Simulation summary

Q: What does PET-OMat-S (machine-learned potential) give for HfTiCSb (P63mc)?
A: The volume of the unit cell (Z = 2) is 130.6 Å³.

Task: estimate the MACE-MPA-0 (machine-learned potential) result for MgCdZn5Te7 (R3m).
Answer: volume of the unit cell (hexagonal axes) 1321 Å³ and number of atoms in the cell 42

Task: estimate the PBE result for TaMo2Si6 (C222).
Answer: volume of the unit cell 251.1 Å³ and number of formula units Z 2

Task: estimate the r2SCAN result for Pt2Pd4In (C2/m).
Answer: volume of the unit cell 217.8 Å³, number of atoms in the cell 14 and volume per atom 15.56 Å³

Task: estimate the PBEsol result for HfCu (P4/nmm).
Answer: volume of the unit cell 65.33 Å³ and number of formula units Z 2

Q: What does PBE+D3(BJ) give for ordered GaTe0.25Se0.5S0.25 (P3m1)?
A: The volume of the unit cell (8 atoms) is 200.6 Å³ and the volume per atom is 25.07 Å³.

Q: What does HSE06 give for ordered CaSn0.5Si0.5As2 (I-4)?
A: The volume of the unit cell (16 atoms) is 430.1 Å³.

Task: estimate the r2SCAN result for Pa2Ru2Sn (Cmmm).
Answer: volume of the unit cell 217.3 Å³ and number of atoms in the cell 10

Task: estimate the PBEsol result for Hf2TaMn3 (R-3m).
Answer: volume of the unit cell (hexagonal axes, Z = 3) 271.0 Å³

Q: What does r2SCAN give for Ba7In2Se6F8 (C2/m)?
A: The volume of the unit cell (Z = 2) is 1116 Å³.

Q: What does LDA give for AuSbW2O8 (P2)?
A: The volume of the unit cell is 151.9 Å³ and the number of atoms in the cell is 12.

Task: estimate the r2SCAN result for Ni2ZnGa (Fm-3m).
Answer: volume of the unit cell 187.7 Å³ and number of atoms in the cell 16

Task: estimate the LDA result for hcp Cd.
Answer: volume of the unit cell (2 atoms) 40.07 Å³

Task: estimate the PBE+U result for Ag2CrOF4 (Cmc21).
Answer: volume of the unit cell (32 atoms) 488.0 Å³

Task: estimate the r2SCAN result for MoO2Cl2·H2O (P21/m).
Answer: volume of the unit cell (16 atoms) 251.4 Å³

Q: What does r2SCAN give for La3AsN2 (Pmmn)?
A: The volume of the unit cell (Z = 2) is 279.6 Å³.